First-principles data

crystal, space group, functional, result
pyroxene NaGe₂VO₆, -, r2SCAN with spin–orbit coupling, orbital magnetic moment of vanadium with spins along the b axis -0.040 μB
CaAgF₆, P1̄, r2SCAN with spin–orbit coupling, orbital contribution to the Ag magnetic moment with spins oriented along [1 0.80 0.70] 0.005 μB; orbital contribution to the Ag magnetic moment with spins oriented along [−0.35 1 −0.91] 0.057 μB